Compound & Space group & Theory & Result \\
\hline
TaRh$_3$Zn$_2$ & Cmmm & DFT (r2SCAN) & 5d-projected local density of states at the Fermi level per eV per tantalum atom 0.41; 4d-projected local density of states at the Fermi level per eV per rhodium atom 0.32; 3d-projected local density of states at the Fermi level per eV per zinc atom 0.005 \\
La3In4 & Immm & DFT (r2SCAN) & 5d-projected local density of states at the Fermi level per eV per lanthanum atom 0.99; 4f-projected local density of states at the Fermi level per eV per lanthanum atom 0.059; 5s-projected local density of states at the Fermi level per eV per indium atom 0.012; 5p-projected local density of states at the Fermi level per eV per indium atom 0.30 \\
La2RuIn & Amm2 & DFT (r2SCAN) & 5d-projected local density of states at the Fermi level per eV per lanthanum atom 0.68; 4f-projected local density of states at the Fermi level per eV per lanthanum atom 0.070; 4d-projected local density of states at the Fermi level per eV per ruthenium atom 0.36; 5s-projected local density of states at the Fermi level per eV per indium atom 0.030; 5p-projected local density of states at the Fermi level per eV per indium atom 0.48 \\
ZrInBi$_2$ & P4/mmm & r²SCAN+rVV10 & 4d-projected local density of states at the Fermi level per eV per zirconium atom 0.76; 5s-projected local density of states at the Fermi level per eV per indium atom 0.070; 5p-projected local density of states at the Fermi level per eV per indium atom 0.23; 6s-projected local density of states at the Fermi level per eV per bismuth atom 0.043; 6p-projected local density of states at the Fermi level per eV per bismuth atom 0.26 \\
Pu$_2$Zn$_{17}$ & R$\bar{3}$m & DFT (r2SCAN) & 6d-projected local density of states at the Fermi level per eV per plutonium atom 0.54; 5f-projected local density of states at the Fermi level per eV per plutonium atom 1.86; 3d-projected local density of states at the Fermi level per eV per zinc atom 0.006 \\
ScTi$_4$Zn$_5$ & P4/mmm & DFT (r2SCAN) & 3d-projected local density of states at the Fermi level per eV per scandium atom 0.51; 3d-projected local density of states at the Fermi level per eV per titanium atom 0.64; 3d-projected local density of states at the Fermi level per eV per zinc atom 0.008 \\
SrPd2Si & Pmmn & DFT (r2SCAN) & 4d-projected local density of states at the Fermi level per eV per strontium atom 0.24; 4d-projected local density of states at the Fermi level per eV per palladium atom 0.20; 3p-projected local density of states at the Fermi level per eV per silicon atom 0.49 \\
Y8RuZn2 & C2/m & DFT (r2SCAN) & 4d-projected local density of states at the Fermi level per eV per yttrium atom 0.58; 4d-projected local density of states at the Fermi level per eV per ruthenium atom 0.24; 3d-projected local density of states at the Fermi level per eV per zinc atom 0.009 \\
Ba$_2$GaSn$_3$ & Pmm2 & DFT (r2SCAN) & 5d-projected local density of states at the Fermi level per eV per barium atom 0.53; 4s-projected local density of states at the Fermi level per eV per gallium atom 0.12; 4p-projected local density of states at the Fermi level per eV per gallium atom 0.41; 5s-projected local density of states at the Fermi level per eV per tin atom 0.13; 5p-projected local density of states at the Fermi level per eV per tin atom 0.40 \\
TiCuGaGe & P4/nmm & DFT (r2SCAN) & 3d-projected local density of states at the Fermi level per eV per titanium atom 1.31; 3d-projected local density of states at the Fermi level per eV per copper atom 0.14; 4s-projected local density of states at the Fermi level per eV per gallium atom 0.033; 4p-projected local density of states at the Fermi level per eV per gallium atom 0.29; 4s-projected local density of states at the Fermi level per eV per germanium atom 0.037; 4p-projected local density of states at the Fermi level per eV per germanium atom 0.15 \\
YNi$_2$Zn$_9$ & I4$_1$/amd & DFT (r2SCAN) & 4d-projected local density of states at the Fermi level per eV per yttrium atom 1.23; 3d-projected local density of states at the Fermi level per eV per nickel atom 0.88; 3d-projected local density of states at the Fermi level per eV per zinc atom 0.012 \\
Zr$_3$NiIr$_2$Zn$_2$In & Amm2 & DFT (r2SCAN) & 4d-projected local density of states at the Fermi level per eV per zirconium atom 0.83; 3d-projected local density of states at the Fermi level per eV per nickel atom 0.43; 5d-projected local density of states at the Fermi level per eV per iridium atom 0.38; 3d-projected local density of states at the Fermi level per eV per zinc atom 0.012; 5s-projected local density of states at the Fermi level per eV per indium atom 0.042; 5p-projected local density of states at the Fermi level per eV per indium atom 0.48 \\
Ir$_6$Zn$_5$Ge & Cmmm & DFT (r2SCAN) & 5d-projected local density of states at the Fermi level per eV per iridium atom 0.43; 3d-projected local density of states at the Fermi level per eV per zinc atom 0.022; 4s-projected local density of states at the Fermi level per eV per germanium atom 0.025; 4p-projected local density of states at the Fermi level per eV per germanium atom 0.14 \\
Hf$_2$Ga$_2$Al$_3$ & C2/m & DFT (r2SCAN) & 5d-projected local density of states at the Fermi level per eV per hafnium atom 0.49; 4s-projected local density of states at the Fermi level per eV per gallium atom 0.009; 4p-projected local density of states at the Fermi level per eV per gallium atom 0.15; 3p-projected local density of states at the Fermi level per eV per aluminum atom 0.11 \\
Pd$_6$SnTeS & I4mm & DFT (r2SCAN) & 4d-projected local density of states at the Fermi level per eV per palladium atom 0.42; 5s-projected local density of states at the Fermi level per eV per tin atom 0.035; 5p-projected local density of states at the Fermi level per eV per tin atom 0.37; 5s-projected local density of states at the Fermi level per eV per tellurium atom 0.038; 5p-projected local density of states at the Fermi level per eV per tellurium atom 0.48; 3p-projected local density of states at the Fermi level per eV per sulfur atom 0.82 \\
LaNiPdSbAs & P4/nmm & DFT (r2SCAN) & 4s-projected local density of states at the Fermi level per eV per arsenic atom 0.027; 4p-projected local density of states at the Fermi level per eV per arsenic atom 0.19 \\